Compound & Space group & Theory & Remark & Formation energy [eV per atom] \\
\hline
Sn2SiO4 & Cc & r2SCANh & - & -2.0 \\
VCrPt14 & P4/mmm & r²SCAN & - & -0.2 \\
Zn16Hf7RuO32 & C2/m & r2SCANh & - & -2.4 \\
CsNb(PO4)2 & C2/m & r²SCAN & - & -2.6 \\
Zr9V4S & Cmcm & r²SCAN & - & -0.2 \\
Y2ZnAl & Imm2 & SCAN & doubtful: it includes the strain energy of another functional's geometry & -0.4 \\
LiCaGa4 & P-6m2 & r²SCAN & - & -0.5 \\
SrMnSbO6 & P312 & r2SCAN+U & - & -2.0 \\
Sc2Ir3Al & P-3m1 & r²SCAN & - & -1.1 \\
BaSr2In2Sb4 & C2/m & r2SCAN+rVV10 & - & -0.9 \\
Fe2PdAl3 & P4/mmm & r²SCAN & - & -0.4 \\
Sr2Au6ZnSn & C2/m & r²SCAN & - & -0.5 \\
BaAg2VTeS2Se & P1 & PBEsol & - & -0.7 \\
Sr4Pt3Bi8 & P-4m2 & r2SCAN+rVV10 & - & -0.6 \\
TaNiP & P-6m2 & PET-OMat-S (machine-learned potential) & - & -0.7 \\
NaLi3PtO4 & P1 & WC & doubtful: it includes the strain energy of another functional's geometry & -1.3 \\